compound & space group & theory & result \\
\hline
Sr3CrTa2O9 & P-3m1 & r²SCAN+U & E$_{hull}$ 46 meV/atom; density of states at the Fermi energy 0.12 per eV per atom; Sommerfeld parameter γ from the bare DOS at E$_{F}$ 4.3 mJ/(mol K²); volumetric mass density 7.23 g/cm3; ΔH$_{f}$ (incl. SOC) -3.204 eV/atom \\
CaAg intermetallic & Pm-3m, #221 & DFT (r2SCAN) & E$_{hull}$ 30 meV/atom; atomisation energy per atom 2.75 eV/atom; density of states at the Fermi energy 0.78 per eV per atom; Sommerfeld parameter γ from the bare DOS at E$_{F}$ 3.66 mJ/(mol K²); volumetric mass density 4.91 g/cm3 \\
iron aluminum silicide (Fe$_{2}$Al$_{3}$Si) & Fd-3m, #227 & DFT (r2SCAN) & E$_{hull}$ 8 meV/atom; atomisation energy per atom 4.38 eV/atom; density of states at the Fermi energy 0.32 per eV per atom; Sommerfeld parameter γ from the bare DOS at E$_{F}$ 4.50 mJ/(mol K²); volumetric mass density 4.75 g/cm3 \\
RhTeS2 & R-3m & DFT (r2SCAN) & E$_{hull}$ 92 meV/atom; atomisation energy per atom 3.74 eV/atom; density of states at the Fermi energy 0.29 per eV per atom; Sommerfeld parameter γ from the bare DOS at E$_{F}$ 2.72 mJ/(mol K²); volumetric mass density 5.77 g/cm3; ΔH$_{f}$ (incl. SOC) -0.343 eV/atom \\
Nb$_{2}$V$_{3}$Ga intermetallic & P6$_{3}$/mmc, #194 & DFT (r2SCAN) & E$_{hull}$ 25 meV/atom; atomisation energy per atom 5.15 eV/atom; density of states at the Fermi energy 1.05 per eV per atom; Sommerfeld parameter γ from the bare DOS at E$_{F}$ 14.82 mJ/(mol K²); volumetric mass density 7.52 g/cm3 \\
Ca2AuIn8 & P4/mmm & DFT (r2SCAN) & E$_{hull}$ 35 meV/atom; atomisation energy per atom 2.81 eV/atom; density of states at the Fermi energy 0.41 per eV per atom; Sommerfeld parameter γ from the bare DOS at E$_{F}$ 10.6 mJ/(mol K²); volumetric mass density 7.17 g/cm3; ΔH$_{f}$ (incl. SOC) -0.380 eV/atom \\
strontium magnesium gold silicide (SrMgAu$_{2}$Si) & I-4m2, #119 & DFT (r2SCAN) & E$_{hull}$ 99 meV/atom; atomisation energy per atom 3.58 eV/atom; density of states at the Fermi energy 0.41 per eV per atom; Sommerfeld parameter γ from the bare DOS at E$_{F}$ 4.85 mJ/(mol K²); volumetric mass density 8.19 g/cm3; ΔH$_{f}$ (incl. SOC) -0.602 eV/atom \\
Y2Rh5InB2 & P4/mbm & DFT (r2SCAN) & E$_{hull}$ 0.0 meV/atom; atomisation energy per atom 5.87 eV/atom; density of states at the Fermi energy 0.31 per eV per atom; Sommerfeld parameter γ from the bare DOS at E$_{F}$ 7.3 mJ/(mol K²); volumetric mass density 9.30 g/cm3 \\
Mg$_{3}$RhPd$_{2}$ intermetallic & P4/mmm, #123 & DFT (r2SCAN) & E$_{hull}$ 9 meV/atom; atomisation energy per atom 3.80 eV/atom; density of states at the Fermi energy 0.27 per eV per atom; Sommerfeld parameter γ from the bare DOS at E$_{F}$ 3.78 mJ/(mol K²); volumetric mass density 7.03 g/cm3 \\
Mo2Fe3Ge & R-3m & DFT (r2SCAN) & E$_{hull}$ 57 meV/atom; atomisation energy per atom 4.90 eV/atom; density of states at the Fermi energy 0.51 per eV per atom; Sommerfeld parameter γ from the bare DOS at E$_{F}$ 7.26 mJ/(mol K²); volumetric mass density 9.07 g/cm3 \\
Sc$_{6}$As$_{3}$SeS$_{2}$ & C2/m, #12 & DFT (r2SCAN) & E$_{hull}$ 12 meV/atom; atomisation energy per atom 5.26 eV/atom; density of states at the Fermi energy 0.38 per eV per atom; Sommerfeld parameter γ from the bare DOS at E$_{F}$ 10.8 mJ/(mol K²); volumetric mass density 4.50 g/cm3 \\
Y2GaSn2 & C2/m & DFT (r2SCAN) & E$_{hull}$ 83 meV/atom; atomisation energy per atom 4.20 eV/atom; density of states at the Fermi energy 0.31 per eV per atom; Sommerfeld parameter γ from the bare DOS at E$_{F}$ 3.60 mJ/(mol K²); volumetric mass density 6.31 g/cm3; ΔH$_{f}$ (incl. SOC) -0.684 eV/atom \\
Ru3IrO8 & Immm & DFT (r2SCAN) & E$_{hull}$ 0.0 meV/atom; atomisation energy per atom 5.20 eV/atom; density of states at the Fermi energy 0.39 per eV per atom; Sommerfeld parameter γ from the bare DOS at E$_{F}$ 11.0 mJ/(mol K²); volumetric mass density 8.22 g/cm3; ΔH$_{f}$ (incl. SOC) -1.149 eV/atom \\
La8RuRh2Pt & P2/m & DFT (r2SCAN) & E$_{hull}$ 38 meV/atom; atomisation energy per atom 5.10 eV/atom; density of states at the Fermi energy 0.87 per eV per atom; Sommerfeld parameter γ from the bare DOS at E$_{F}$ 24.6 mJ/(mol K²); volumetric mass density 6.70 g/cm3; ΔH$_{f}$ (incl. SOC) -0.572 eV/atom \\
ordered YHf$_{0.5}$Zr$_{0.5}$As$_{2}$ & P2/m, #10 & DFT (r2SCAN) & E$_{hull}$ 22 meV/atom; atomisation energy per atom 5.48 eV/atom; density of states at the Fermi energy 0.41 per eV per atom; Sommerfeld parameter γ from the bare DOS at E$_{F}$ 3.88 mJ/(mol K²); volumetric mass density 7.04 g/cm3; ΔH$_{f}$ (incl. SOC) -1.506 eV/atom \\
SrZn$_{2}$In$_{3}$ intermetallic & C2/m, #12 & DFT (r2SCAN) & E$_{hull}$ 80 meV/atom; atomisation energy per atom 2.27 eV/atom; density of states at the Fermi energy 0.33 per eV per atom; Sommerfeld parameter γ from the bare DOS at E$_{F}$ 4.68 mJ/(mol K²); volumetric mass density 6.39 g/cm3 \\